Computed values

When the (11-21) facet of hexagonal Pd2Ge in P-62m (2 Ge termination above 2 Pd) is calculated with DFT (r2SCAN), the E_vac − E_F is 4.88 eV.
We ran hybrid DFT (HSE06) on a slab model of the (11-20) surface of ScCu4P2 (thickness ≈ 8 Å, indices referred to the ordered cell, Au substituted for the outermost Cu) and found that its E_vac − E_F is 5.05 eV.
When the (010) facet of SnSi3CGe3 in Amm2 (slab thickness = 8.2 Å) is calculated with DFT-PBEsol, the E_vac − E_F is 4.65 eV.
When the (11-20) facet of BaPdAg2 in R-3m (slab thickness = 9.3 Å) is calculated with DFT-PBEsol, the E_vac − E_F is 3.50 eV.
We ran BEEF-vdW on the (001) facet of TaSi in P2_13 (slab thickness = 7.5 Å) (remark: doubtful) and found that its E_vac − E_F is 4.29 eV.
We ran DFT (r2SCAN) on the (013) facet of HfMoAl in Imma and found that its E_vac − E_F is 3.88 eV.
When the (130) facet of V3GaC in Cmcm is calculated with r2SCAN+rVV10, the E_vac − E_F is 4.78 eV.
When the (10-10) facet of tantalum hemicarbide in P-31m (slab thickness = 12.4 Å) is calculated with DFT (r2SCAN), the E_vac − E_F is 3.48 eV.
We ran DFT (r2SCAN) on the (0001) facet of Gd2Zn6Ge3 in P-62m (Gd2Zn3 termination above Zn3Ge3) and found that its E_vac − E_F is 3.84 eV.
We ran DFT-PBEsol on the (100) surface of SrAuCuGe2 in I-4m2 (8.7 Å film) and found that its E_vac − E_F is 4.02 eV.
We ran DFT-PBEsol on the (130) facet of Ti4MoTe4 in I4/m and found that its E_vac − E_F is 3.67 eV.
We ran DFT (r2SCAN) on the (210) facet of B2 ScAl and found that its E_vac − E_F is 3.62 eV.
When the (110) facet of Mn2CoAl2B2 in Cmmm (Al termination above B) is calculated with DFT (r2SCAN), the E_vac − E_F is 4.39 eV.
When the (112) facet of anticotunnite magnesium silicide is calculated with DFT (r2SCAN), the E_vac − E_F is 3.79 eV.
When the (001) surface of ZrTaN in P4/nmm is calculated with r2SCAN+rVV10, the E_vac − E_F is 2.95 eV.
We ran v2-sregTM on the (100) surface of YPt2Si in Pnma (10.9 Å film) and found that its E_vac − E_F is 4.81 eV.
We ran r2SCAN+rVV10 on the (01-12) facet of BiInTe2 in R3m (Te termination above Bi, Te and In) and found that its E_vac − E_F is 4.45 eV.
We ran DFT (r2SCAN) on the (114) surface of Nb3Ni3Ga2 in Cmcm (no spin) and found that its E_vac − E_F is 4.63 eV.
We ran r2SCAN+rVV10 on the (10-1) facet of Sc2NiAs in P2_1/m and found that its E_vac − E_F is 3.12 eV.
When the (10-11) facet of dititanium nitride in P-31m (slab thickness = 9.7 Å) is calculated with r2SCAN+D3(BJ), the E_vac − E_F is 2.98 eV.
When the (10-11) surface of Ho2Fe3Al in R-3m is calculated with DFT (r2SCAN), the E_vac − E_F is 2.74 eV.
When the (11-24) surface of ErZnTl in P63/mmc (ending in ErZnTl over ErZnTl) is calculated with DFT (r2SCAN), the E_vac − E_F is 3.80 eV.
We ran DFT (r2SCAN) on the (110) facet of carbon in Fd-3m (C termination above C) and found that its E_vac − E_F is 5.54 eV. Measurements on C (diamond, Fd-3m) find a work function of 4.8 eV (photoelectric).
When a two-dimensional crystal of titanium monotelluride in P4/nmm (1 monolayer) is calculated with HISS (remark: doubtful), the E_vac − E_F is 3.95 eV.
When the (001) facet of Ti2V3C4 in C2/m (slab thickness = 19.0 Å) is calculated with DFT-PBEsol, the E_vac − E_F is 3.11 eV.
When the (110) facet of Hf9Pd4Au in P4/mmm is calculated with DFT (r2SCAN), the E_vac − E_F is 3.89 eV.
We ran DFT (r2SCAN) on the (101) surface of ZrGe in Cmcm and found that its E_vac − E_F is 4.13 eV.
When the (0001) facet of FeRh4Si2 in R-3m (slab thickness = 13.3 Å) is calculated with DFT-PBEsol, the E_vac − E_F is 4.44 eV.
We ran DFT (r2SCAN) on the (101) facet of ScMnCo2Si2 in P2_1/m and found that its E_vac − E_F is 3.71 eV.
We ran DFT (r2SCAN) on the (110) facet of HfZrC in Imma and found that its E_vac − E_F is 3.60 eV.
When the (101) facet of Ti3Te in I-4 (Te termination above Te and Ti) is calculated with DFT (r2SCAN), the E_vac − E_F is 3.89 eV.
When a slab model of the (110) surface of TiAuZn2 (thickness ≈ 9 Å) is calculated with rVV10, the E_vac − E_F is 4.79 eV.